Simulation summary

Calculations on aluminum indium gallium oxide (AlInGa2O6) (Cm) with SevenNet-l3i5 (machine-learned potential) yield a volume of the conventional unit cell of 228.3 Å³ and a number of atoms in the cell of 20.
With r²SCAN, we obtain for tetragonal HfNi$_{6}$Sn (P4/mmm) a volume of the conventional unit cell (Z = 1) of 100.5 Å³ and a volume per atom of 12.56 Å³.